First-principles data

SnTiN2 (R-3m) by DFT-PBE => volume of the conventional unit cell (hexagonal axes) 150.0 Å³, number of formula units Z 3
TaNi4Cu (F-43m) by optB86b-vdW => cell volume V (Z = 4) 284.6 Å³, volume per atom 11.86 Å³